Computed values

r²SCAN gives Zr5Pb3As (P63/mcm) a wavelength (dip in reflectance) of 390 nm and a reflectance (dip in reflectance) of 44 %.